Task: estimate the HSE06 with spin–orbit coupling result for GaN/In$_{0.1875}$Al$_{0.1875}$Ga$_{0.625}$N, pseudomorphic on GaN(0001).
Answer: conduction band offset of In$_{0.1875}$Al$_{0.1875}$Ga$_{0.625}$N with respect to GaN -0.279 eV, computed band gap of GaN 3.22 eV and computed band gap of In$_{0.1875}$Al$_{0.1875}$Ga$_{0.625}$N 2.89 eV

Task: estimate the HSE06 with spin–orbit coupling result for Hg$_{0.3125}$Zn$_{0.375}$Cd$_{0.3125}$S/Ge, pseudomorphic on GaAs(110) (remark: this method failed a lab check: barrier for electrons).
Answer: conduction band offset of Ge with respect to Hg$_{0.3125}$Zn$_{0.375}$Cd$_{0.3125}$S 0.530 eV

Q: What does HSE06 with spin–orbit coupling give for Al$_{0.875}$Ga$_{0.125}$As$_{0.5625}$P$_{0.4375}$/Al$_{0.375}$In$_{0.625}$P, pseudomorphic on GaAs(110)?
A: The conduction band offset of Al0.375In0.625P with respect to Al0.875Ga0.125As0.5625P0.4375 is 0.117 eV, the valence band offset of Al0.875Ga0.125As0.5625P0.4375 with respect to Al0.375In0.625P is -0.021 eV, the computed band gap of Al$_{0.875}$Ga$_{0.125}$As$_{0.5625}$P$_{0.4375}$ is 1.983 eV and the computed band gap of Al0.375In0.625P is 2.078 eV.

Q: What does HSE06 with spin–orbit coupling give for Si0.375Ge0.625/Si0.46875Ge0.40625Sn0.125 on Ge(001)?
A: The conduction band offset of Si$_{0.46875}$Ge$_{0.40625}$Sn$_{0.125}$ with respect to Si$_{0.375}$Ge$_{0.625}$ is 0.086 eV, the valence band offset of Si$_{0.375}$Ge$_{0.625}$ with respect to Si$_{0.46875}$Ge$_{0.40625}$Sn$_{0.125}$ is -0.015 eV, the computed band gap of Si$_{0.375}$Ge$_{0.625}$ is 0.719 eV and the computed band gap of Si$_{0.46875}$Ge$_{0.40625}$Sn$_{0.125}$ is 0.790 eV.

Q: What does HSE06 with spin–orbit coupling give for Al0.9375Ga0.0625Sb/In0.625Al0.375Sb on In0.25Al0.75Sb(001)?
A: The conduction band offset of In$_{0.625}$Al$_{0.375}$Sb with respect to Al$_{0.9375}$Ga$_{0.0625}$Sb is -0.224 eV, the valence band offset of Al$_{0.9375}$Ga$_{0.0625}$Sb with respect to In$_{0.625}$Al$_{0.375}$Sb is -0.291 eV, the computed band gap of Al$_{0.9375}$Ga$_{0.0625}$Sb is 1.320 eV and the computed band gap of In$_{0.625}$Al$_{0.375}$Sb is 0.805 eV.

Q: What does HSE06 with spin–orbit coupling give for Cd$_{0.4375}$Zn$_{0.5625}$Te/MgTe, pseudomorphic on Zn$_{0.1875}$Cd$_{0.8125}$Te(110)?
A: The conduction band offset of MgTe with respect to Cd0.4375Zn0.5625Te is 0.886 eV, the valence band offset of Cd0.4375Zn0.5625Te with respect to MgTe is 0.808 eV, the computed band gap of Cd0.4375Zn0.5625Te is 1.32 eV and the computed band gap of MgTe is 3.01 eV.

Task: estimate the HSE06 with spin–orbit coupling result for Ge$_{0.46875}$Si$_{0.53125}$/Ge, pseudomorphic on Si$_{0.5}$Ge$_{0.5}$(001).
Answer: conduction band offset of Ge with respect to Ge0.46875Si0.53125 0.270 eV, valence band offset of Ge0.46875Si0.53125 with respect to Ge -0.545 eV, computed band gap of Ge0.46875Si0.53125 0.955 eV and computed band gap of Ge 0.681 eV

Q: What does HSE06 with spin–orbit coupling give for In0.4375Ga0.5625P/AlAs0.75P0.25 on In0.5Ga0.5P(001)?
A: The conduction band offset of AlAs$_{0.75}$P$_{0.25}$ with respect to In$_{0.4375}$Ga$_{0.5625}$P is -0.188 eV, the valence band offset of In$_{0.4375}$Ga$_{0.5625}$P with respect to AlAs$_{0.75}$P$_{0.25}$ is 0.180 eV, the computed band gap of In$_{0.4375}$Ga$_{0.5625}$P is 1.935 eV and the computed band gap of AlAs$_{0.75}$P$_{0.25}$ is 1.927 eV.

Q: What does HSE06 with spin–orbit coupling give for GaP$_{0.6875}$As$_{0.3125}$/In$_{0.4375}$Al$_{0.125}$Ga$_{0.4375}$P, pseudomorphic on In$_{0.4375}$Ga$_{0.5625}$P(001)?
A: The conduction band offset of In0.4375Al0.125Ga0.4375P with respect to GaP0.6875As0.3125 is 0.120 eV, the valence band offset of GaP0.6875As0.3125 with respect to In0.4375Al0.125Ga0.4375P is 0.332 eV, the computed band gap of GaP0.6875As0.3125 is 1.712 eV and the computed band gap of In$_{0.4375}$Al$_{0.125}$Ga$_{0.4375}$P is 2.165 eV.

Task: estimate the HSE06 with spin–orbit coupling result for Al0.875Ga0.125P0.6875Sb0.3125/In0.1875Al0.125Ga0.6875As0.0625P0.9375 on AlAs0.4375P0.5625(001).
Answer: conduction band offset of In$_{0.1875}$Al$_{0.125}$Ga$_{0.6875}$As$_{0.0625}$P$_{0.9375}$ with respect to Al$_{0.875}$Ga$_{0.125}$P$_{0.6875}$Sb$_{0.3125}$ 0.375 eV, valence band offset of Al$_{0.875}$Ga$_{0.125}$P$_{0.6875}$Sb$_{0.3125}$ with respect to In$_{0.1875}$Al$_{0.125}$Ga$_{0.6875}$As$_{0.0625}$P$_{0.9375}$ 0.551 eV, computed band gap of Al$_{0.875}$Ga$_{0.125}$P$_{0.6875}$Sb$_{0.3125}$ 1.21 eV and computed band gap of In$_{0.1875}$Al$_{0.125}$Ga$_{0.6875}$As$_{0.0625}$P$_{0.9375}$ 2.13 eV

Q: What does HSE06 with spin–orbit coupling give for InP/In$_{0.4375}$Al$_{0.375}$Ga$_{0.1875}$As, pseudomorphic on InP(001)?
A: The conduction band offset of In$_{0.4375}$Al$_{0.375}$Ga$_{0.1875}$As with respect to InP is 0.086 eV, the valence band offset of InP with respect to In$_{0.4375}$Al$_{0.375}$Ga$_{0.1875}$As is -0.270 eV, the computed band gap of InP is 1.384 eV and the computed band gap of In$_{0.4375}$Al$_{0.375}$Ga$_{0.1875}$As is 1.199 eV.

Task: estimate the HSE06 with spin–orbit coupling result for In0.5Al0.3125Ga0.1875As/GaAs0.3125Sb0.6875 on InP(001).
Answer: conduction band offset of GaAs$_{0.3125}$Sb$_{0.6875}$ with respect to In$_{0.5}$Al$_{0.3125}$Ga$_{0.1875}$As 0.304 eV, valence band offset of In$_{0.5}$Al$_{0.3125}$Ga$_{0.1875}$As with respect to GaAs$_{0.3125}$Sb$_{0.6875}$ -0.766 eV, computed band gap of In$_{0.5}$Al$_{0.3125}$Ga$_{0.1875}$As 1.11 eV and computed band gap of GaAs$_{0.3125}$Sb$_{0.6875}$ 0.652 eV

Q: What does HSE06 with spin–orbit coupling give for Al$_{0.375}$In$_{0.625}$As/Al$_{0.25}$Ga$_{0.75}$As$_{0.0625}$Sb$_{0.9375}$, pseudomorphic on InP(001)?
A: The conduction band offset of Al0.25Ga0.75As0.0625Sb0.9375 with respect to Al0.375In0.625As is 0.579 eV, the valence band offset of Al0.375In0.625As with respect to Al0.25Ga0.75As0.0625Sb0.9375 is -0.870 eV, the computed band gap of Al0.375In0.625As is 1.15 eV and the computed band gap of Al$_{0.25}$Ga$_{0.75}$As$_{0.0625}$Sb$_{0.9375}$ is 0.857 eV.

Q: What does a dielectric-dependent hybrid with spin–orbit coupling give for β-In0.25Al0.75GaO3/β-Ga1.25Al0.75O3, pseudomorphic on β-In0.25Al0.75GaO3($\bar{2}$01)?
A: The conduction band offset of β-Ga1.25Al0.75O3 with respect to β-In0.25Al0.75GaO3 is 0.036 eV, the computed band gap of β-In0.25Al0.75GaO3 is 5.516 eV and the computed band gap of β-Ga1.25Al0.75O3 is 5.709 eV.

Task: estimate the HSE06 with spin–orbit coupling result for Ga$_{0.5}$In$_{0.5}$P/In$_{0.625}$Al$_{0.25}$Ga$_{0.125}$P, pseudomorphic on GaAs(001).
Answer: conduction band offset of In0.625Al0.25Ga0.125P with respect to Ga0.5In0.5P 0.0729 eV, valence band offset of Ga0.5In0.5P with respect to In0.625Al0.25Ga0.125P 0.0904 eV, computed band gap of Ga0.5In0.5P 1.94 eV and computed band gap of In$_{0.625}$Al$_{0.25}$Ga$_{0.125}$P 2.10 eV

Task: estimate the HSE06 with spin–orbit coupling result for Ge$_{0.8125}$Si$_{0.1875}$/Ge$_{0.03125}$Si$_{0.96875}$, pseudomorphic on Si(001).
Answer: conduction band offset of Ge0.03125Si0.96875 with respect to Ge0.8125Si0.1875 -0.291 eV, valence band offset of Ge0.8125Si0.1875 with respect to Ge0.03125Si0.96875 0.818 eV, computed band gap of Ge0.8125Si0.1875 0.571 eV and computed band gap of Ge0.03125Si0.96875 1.10 eV